When Ba$_4$Ta$_2$S$_9$ (P2/c) is calculated with r²SCAN, the unit cell volume (30 atoms) is 836.1 Å³.
When Na$_4$LaSc$_3$Se$_8$ (R$\bar{3}$m) is calculated with r²SCAN, the unit cell volume (hexagonal axes) is 1175 Å³, the number of atoms in the cell is 48 and the volume per atom is 24.47 Å³.
We ran GGA-PBEsol on alpha-TiAu and found that its volume of the unit cell (4 atoms) is 65.71 Å³ and its volume per atom is 16.43 Å³.
When monoclinic GaAlO$_3$ (C2/m) is calculated with AM05, the unit cell volume is 199.6 Å³ and the number of formula units Z is 4.
When HfMnRhIr (F$\bar{4}$3m) is calculated with r²SCAN, the cell volume V (16 atoms) is 252.5 Å³.
When Ti$_6$CrAl$_5$ (P2/m) is calculated with GGA-PBEsol, the unit cell volume is 184.8 Å³ and the number of atoms in the cell is 12.
We ran GGA-PBEsol on hexagonal close-packed Sn and found that its unit cell volume is 52.51 Å³ and its number of atoms in the cell is 2.
When MoP$_2$ (Cmc2$_1$) is calculated with HSE, the unit cell volume (12 atoms) is 172.7 Å³.